SrSe2 [I4/mcm] | r²SCAN | ΔHf: -1.57 eV/atom
LaAuAgGe2 [I-4m2], (100)-oriented surface, 4.4 Å thick film | HSE06 | WF: 3.92 eV
Na2PuCl5 [Cmcm] | r²SCAN+U | theoretical band-gap energy: 1.85 eV
BaCaSi [Pnma] | r²SCAN shifted to the HSE06 gap | static refractive index n(0): 3.69 | electronic contribution to the dielectric constant: 13.6 | index of refraction n for 589 nm light: 3.79 | long-wavelength birefringence: 0.114 | birefringence Δn at 589 nm: 0.763 | energy at which direct absorption first reaches 1 per micrometre: 0.69 eV
BaY3Te4 [P63mc] | r²SCAN, from the optical spectrum | ωp,intra: 2.77 eV
Tl2PtBr5Cl [I4mm] | LDA | ΔHf: -0.85 eV/atom
Mg4CuAg3Sb4 [P-43m] | Boltzmann equation in the hybrid HSE06 | mode-averaged phonon linewidth normalized by frequency at 300 K with the HSE06 hybrid functional: 3.2 %
MgHgSi2P4 [I-4], antisite Si on the Mg sublattice (SiMg) | HSE06 | (2+/+) double donor level above the valence band: 1.40 eV | (2+/+) double donor level below the conduction band: 0.80 eV | (+/0) donor level above the valence band: 1.67 eV | (+/0) donor level below the conduction band: 0.52 eV
Al6PSb5 [Pmm2] | PBEsol | lowest Γ-point phonon frequency excluding acoustic modes (imaginary reported as negative): 48.34 cm⁻¹
NiZnAs [F-43m] | PET-OMat-S (machine-learned potential) | ΔHf: -0.23 eV/atom
MoPt2-type VPt2, T/K = 300 | r²SCAN | size of cubic forces relative to harmonic forces in per cent for classical thermal motion: 16 | % of heat-carrying phonon scattering from 4ph processes: 8 | coherence contribution to lattice thermal conductivity in percent: 1
ScTiN2 [R-3m], (10-11)-oriented surface, half a plane of Sc termination above N | r²SCAN | surface energy per unit area: 2.53 J/m2